[r2SCAN] Li2AgNpS4 (#10): centre of gravity of the occupied S 3p states with respect to the Fermi energy = -2.73 eV
[r2SCAN] YbFe4Sb12 skutterudite: centre of gravity of the occupied Sb 5s states with respect to the Fermi energy = -9.33 eV, number of 5p electrons per antimony atom in filled states = 3.3, centre of gravity of the occupied Sb 5p states with respect to the Fermi energy = -3.14 eV
[r2SCAN+rVV10] La6SbP2Te3 (#12): centre of gravity of the occupied Sb 5p states with respect to the Fermi energy = -2.29 eV, number of 3p electrons per phosphorus atom in filled states = 3.8, centre of gravity of the occupied P 3p states with respect to the Fermi energy = -2.64 eV, number of 5s electrons per tellurium atom in filled states = 1.6, centre of gravity of the occupied Te 5s states with respect to the Fermi energy = -11.82 eV, number of 5p electrons per tellurium atom in filled states = 4.4
[r2SCAN] Pu2H2TeSe (P-3m1): centre of gravity of the occupied Te 5s states with respect to the Fermi energy = -11.15 eV, number of 5p electrons per tellurium atom in filled states = 4.2, centre of gravity of the occupied Te 5p states with respect to the Fermi energy = -2.62 eV, number of 4p electrons per selenium atom in filled states = 4.3, centre of gravity of the occupied Se 4p states with respect to the Fermi energy = -3.54 eV
[r2SCAN+rVV10] KCeCuTe4 (#129): centre of gravity of the occupied Cu 3d states with respect to the Fermi energy = -2.21 eV, number of 5s electrons per tellurium atom in filled states = 1.8, centre of gravity of the occupied Te 5s states with respect to the Fermi energy = -11.24 eV, number of 5p electrons per tellurium atom in filled states = 4.5, centre of gravity of the occupied Te 5p states with respect to the Fermi energy = -2.87 eV
[r2SCAN] La3Sn4Bi (#140): centre of gravity of the occupied Sn 5p states with respect to the Fermi energy = -2.75 eV, number of 6s electrons per bismuth atom in filled states = 1.5, centre of gravity of the occupied Bi 6s states with respect to the Fermi energy = -10.89 eV, number of 6p electrons per bismuth atom in filled states = 3.5, centre of gravity of the occupied Bi 6p states with respect to the Fermi energy = -2.35 eV
[r2SCAN+rVV10] Ba2HfTiSe6 (R-3m): centre of gravity of the occupied Se 4p states with respect to the Fermi energy = -2.59 eV
[r2SCAN+rVV10] La6GeSb2Se3 (#12): centre of gravity of the occupied Ge 4p states with respect to the Fermi energy = -1.32 eV, number of 5s electrons per antimony atom in filled states = 1.5, centre of gravity of the occupied Sb 5s states with respect to the Fermi energy = -9.14 eV, number of 5p electrons per antimony atom in filled states = 3.7, centre of gravity of the occupied Sb 5p states with respect to the Fermi energy = -2.29 eV, number of 4p electrons per selenium atom in filled states = 4.5